Simulation summary

When BaNi2P2 in I4/mmm, No. 139 (under biaxial strain of +3.6% in the (001) plane) is calculated with CHGNet 0.3.0 (machine-learned potential), the strain energy is 8.984 meV atom⁻¹ and the average in-plane normal stress (+ tensile, − compressive) is 2.182 GPa. When BaSe2 in C2/c, No. 15 is calculated with r²SCAN+rVV10, the enthalpy of formation is -1.63 eV/atom. We ran PBEsol on MgNb2Ni3 in P4/mmm, No. 123 (under biaxial strain of +0.8% in the (001) plane) and found that its lowest Γ-point phonon frequency excluding acoustic modes (imaginary reported as negative) is 96.22 1/cm. When Li4Ge5O12 in P-1 is calculated with r2SCAN, the hole effective mass at 15 degrees from the crystallographic c direction is 6.8 mₑ, the hole effective mass at 7° from the b axis is 11 mₑ and the valence-band hole effective mass at an angle of 12° to the reciprocal axis a* is 26 mₑ.